Calculations on TlHIF7 [P-1] with HSE yield a theoretical band gap of 5.71 eV.

With r²SCAN, we obtain for Y3AgO6 [P-1] (calculated at 300 K) a lattice thermal conductivity within one 100 nm grain (a) of 5.4 W/(m K), a lattice thermal conductivity within one 100 nm grain (b) of 5.8 W/(m K) and a lattice thermal conductivity within one 100 nm grain (c) of 4.7 W/(m K).